## As9Se2S4 in P-1
r²SCAN+D3(BJ) results
remark: doubtful: the cells may differ in a second way, such as a distortion that only some of them made, so their differences needn't come from the stated change
volume of the conventional unit cell: 317.1 Å³
number of formula units Z: 1

## Li2AuPSe4 in I-4
DFT (r2SCAN) results
conventional cell volume (16 atoms): 377.4 Å³
volume per atom: 23.59 Å³

## SrIrIn2 in Cmcm
DFT (PBEsol) results
volume of the conventional unit cell: 376.3 Å³
number of formula units Z: 4

## SnGe in P3m1
DFT (r2SCAN) results
unit cell volume: 174.4 Å³
number of formula units Z: 3
volume per atom: 29.06 Å³

## Na2LiPSe4 in I-4
DFT (PBEsol) results
conventional cell volume (Z = 2): 386.3 Å³

## EuPtAl2 in R3m
HSE12s results
volume of the unit cell (hexagonal axes, 12 atoms): 279.3 Å³

## spinel ZnFe2O4
r²SCAN+U, at 300 K with vibrations results
unit cell volume (56 atoms): 609.3 Å³

## kesterite Ag2ZnSnTe4
hybrid DFT (HSE06) results
cell volume: 518.9 Å³
number of atoms in the cell: 16
volume per atom: 32.43 Å³